Computed values

compound & space group & functional & remark & K/μ & longitudinal wave velocity [km/s] & speed of sound (transverse waves) [km/s] & Debye velocity [km/s] & TD [K] & minimum phonon thermal conductivity [W m⁻¹ K⁻¹] \\
\hline
NaBaRhH₆ & F-43m & r2SCAN & - & 2.23 & 3.82 & 2.02 & 2.26 & 286 & 0.79 \\
VP & I4₁md & r2SCAN & metallic, and in good metals electrons carry most of the heat & 1.57 & 8.19 & 4.81 & 5.33 & 672 & 1.8 \\
HfCr₅P₃ & P2₁/m & r2SCAN & metallic, and in good metals electrons carry most of the heat & 1.35 & 5.70 & 3.48 & 3.85 & 483 & 1.3 \\
CaCu2SnS4 & I-42m & r2SCAN & - & 4.31 & 4.60 & 1.94 & 2.19 & 232 & 0.60 \\
NiGa₂Se₄ & P1 & r2SCAN & - & 2.24 & 3.63 & 1.92 & 2.14 & 222 & 0.50 \\
CaRu₂GaC & Cmcm & r2SCAN & metallic, and in good metals electrons carry most of the heat & 2.91 & 5.59 & 2.71 & 3.05 & 362 & 0.97 \\
TbMnB₄ & Pbam & r2SCAN & metallic, and in good metals electrons carry most of the heat & 0.99 & 7.85 & 5.15 & 5.64 & 785 & 2.2 \\
C₃H₆LiO₇P & P-1 & r2SCAN+rVV10 & - & 1.61 & 4.29 & 2.50 & 2.78 & 395 & 1.2 \\
K₂NdP₅O₁₅ & Cc & r2SCAN & - & 1.87 & 5.31 & 2.97 & 3.30 & 407 & 1.1 \\
CsAgMgS₂ & Cmme & r2SCAN+rVV10 & - & 2.07 & 3.25 & 1.76 & 1.96 & 195 & 0.42 \\
GdRh₅ & P6/mmm & r2SCAN & metallic, and in good metals electrons carry most of the heat & 2.41 & 5.24 & 2.71 & 3.03 & 353 & 0.91 \\
BaCuBS3 & C2/m & r2SCAN & - & 2.71 & 3.60 & 1.79 & 2.01 & 213 & 0.51 \\
WFe2Pt9 & P4/mmm & r2SCAN & metallic, and in good metals electrons carry most of the heat & 2.55 & 4.53 & 2.30 & 2.57 & 311 & 0.84 \\
Sc7Cl12 & R3 & r2SCAN & - & 1.40 & 4.76 & 2.88 & 3.18 & 333 & 0.72 \\
C₂₄H₂₄N₄O₄Si & P-1 & r2SCAN+rVV10 & - & 2.36 & 3.72 & 1.93 & 2.16 & 305 & 0.95 \\
MgRu5Al6 & Immm & r2SCAN & metallic, and in good metals electrons carry most of the heat & 1.67 & 6.92 & 3.99 & 4.43 & 551 & 1.4 \\
ScZrCS & P6₃mc & r2SCAN & metallic, and in good metals electrons carry most of the heat & 1.35 & 7.89 & 4.81 & 5.32 & 636 & 1.6 \\
Y₄Zn₃Ga & R-3m & r2SCAN & metallic, and in good metals electrons carry most of the heat & 1.61 & 4.64 & 2.70 & 3.00 & 315 & 0.70 \\
MgCuAu₄Zn₂ & R-3m & r2SCAN & metallic, and in good metals electrons carry most of the heat & 5.19 & 3.46 & 1.36 & 1.54 & 183 & 0.55 \\
Pd₆CuIn₅ & Immm & r2SCAN & metallic, and in good metals electrons carry most of the heat & 4.45 & 4.11 & 1.71 & 1.94 & 225 & 0.64 \\
SmSnF₇ & P2₁/c & r2SCAN & - & 1.48 & 4.38 & 2.61 & 2.89 & 347 & 0.87 \\
NaYMgWO₆ & P2₁ & r2SCAN & - & 1.81 & 6.35 & 3.58 & 3.98 & 527 & 1.5 \\
hexagonal Li3P & P63/mmc & r2SCAN & - & 1.14 & 7.80 & 4.96 & 5.46 & 664 & 1.6 \\
Pd₃AuBi₆Sb₂ & R-3 & r2SCAN+rVV10 & metallic, and in good metals electrons carry most of the heat & 3.70 & 3.24 & 1.44 & 1.63 & 165 & 0.40 \\
CuGaCl₄ & Pna2₁ & r2SCAN & - & 1.45 & 2.44 & 1.46 & 1.62 & 164 & 0.35 \\
Ba₂BiMgS₅ & Cmc2₁ & r2SCAN+rVV10 & metallic, and in good metals electrons carry most of the heat & 2.32 & 3.88 & 2.03 & 2.27 & 227 & 0.50 \\
TiTe₅ & Cmcm & r2SCAN+rVV10 & metallic, and in good metals electrons carry most of the heat & 2.10 & 2.67 & 1.44 & 1.61 & 151 & 0.31 \\
Bi₈S₉ & R-3m & r2SCAN+rVV10 & metallic, and in good metals electrons carry most of the heat & 1.89 & 2.90 & 1.61 & 1.80 & 178 & 0.38 \\
Y₂Ni₂Ga & Cmmm & r2SCAN & metallic, and in good metals electrons carry most of the heat & 2.26 & 4.73 & 2.50 & 2.79 & 312 & 0.76 \\
G-phase Nb₆Ni₁₆Si₇ & - & r2SCAN & metallic, and in good metals electrons carry most of the heat & 1.95 & 7.03 & 3.88 & 4.32 & 562 & 1.6 \\
CsTa₃O₆(SeO₃)₂ & P-3m1 & r2SCAN & - & 1.64 & 4.10 & 2.38 & 2.64 & 313 & 0.78 \\
AuIn₃O₆ & P-1 & r2SCAN & - & 2.76 & 5.44 & 2.69 & 3.02 & 389 & 1.1 \\